Calculated properties

According to r²SCAN+rVV10, triclinic BaV₂O₂F₈ [P1̄] (at 600 K) has a third- to second-order force ratio F_3/F_2 in percent at classical thermal displacements of 22, a four-phonon percentage of the total scattering rate of heat-carrying phonons of 23 and a tunnelling contribution as a percentage of thermal conductivity of 35. According to r²SCAN+rVV10, orthorhombic CsPrZnTe₃ [Cmcm] (at 300 K) has a third- to second-order force ratio F_3/F_2 in percent at classical thermal displacements of 23, a four-phonon percentage of the total scattering rate of heat-carrying phonons of 12 and a tunnelling contribution as a percentage of thermal conductivity of 10. At the DFT (r2SCAN) level, orthorhombic CaAl₂S₄ [Cccm] (at 300 K) shows a third- to second-order force ratio F_3/F_2 in percent at classical thermal displacements of 16, a four-phonon percentage of the total scattering rate of heat-carrying phonons of 13 and a tunnelling contribution as a percentage of thermal conductivity of 7. At the r²SCAN+rVV10 level, tetragonal ZnInAlTe₄ [I4̄] (at 300 K) shows a third- to second-order force ratio F_3/F_2 in percent at classical thermal displacements of 19, a four-phonon percentage of the total scattering rate of heat-carrying phonons of 9 and a tunnelling contribution as a percentage of thermal conductivity of 1. According to DFT (r2SCAN), BaGe2O5 [Cmce] (at 300 K) has a third- to second-order force ratio F_3/F_2 in percent at classical thermal displacements of 14, a four-phonon percentage of the total scattering rate of heat-carrying phonons of 5 and a tunnelling contribution as a percentage of thermal conductivity of 7. According to DFT (r2SCAN), monoclinic ScSi₄B₁₈C [C2/m] (at 300 K) has a third- to second-order force ratio F_3/F_2 in percent at classical thermal displacements of 13, a four-phonon percentage of the total scattering rate of heat-carrying phonons of 9 and a tunnelling contribution as a percentage of thermal conductivity of 4. According to DFT (r2SCAN), Ac2BiIrO8 [P-1] (at 300 K) has a third- to second-order force ratio F_3/F_2 in percent at classical thermal displacements of 15, a four-phonon percentage of the total scattering rate of heat-carrying phonons of 5 and a tunnelling contribution as a percentage of thermal conductivity of 3. At the DFT (r2SCAN) level, IrPTe [Pbca] (at 600 K) shows a third- to second-order force ratio F_3/F_2 in percent at classical thermal displacements of 15, a four-phonon percentage of the total scattering rate of heat-carrying phonons of 10 and a tunnelling contribution as a percentage of thermal conductivity of 1. According to r²SCAN+U, triclinic YMnGeO₅ [P1̄] (at 300 K) has a third- to second-order force ratio F_3/F_2 in percent at classical thermal displacements of 14, a four-phonon percentage of the total scattering rate of heat-carrying phonons of 13 and a tunnelling contribution as a percentage of thermal conductivity of 12. At the DFT (r2SCAN) level, monoclinic LaBiO₂Se [P2₁/m] (at 600 K) shows a third- to second-order force ratio F_3/F_2 in percent at classical thermal displacements of 23, a four-phonon percentage of the total scattering rate of heat-carrying phonons of 15 and a tunnelling contribution as a percentage of thermal conductivity of 21. At the DFT (r2SCAN) level, rhombohedral ScCrS₃ [R3̄] (at 300 K) shows a third- to second-order force ratio F_3/F_2 in percent at classical thermal displacements of 17, a four-phonon percentage of the total scattering rate of heat-carrying phonons of 4 and a tunnelling contribution as a percentage of thermal conductivity of 2. According to r²SCAN+rVV10, hexagonal Ba₄OI₆ [P6₃mc] (at 300 K) has a third- to second-order force ratio F_3/F_2 in percent at classical thermal displacements of 21, a four-phonon percentage of the total scattering rate of heat-carrying phonons of 11 and a tunnelling contribution as a percentage of thermal conductivity of 23.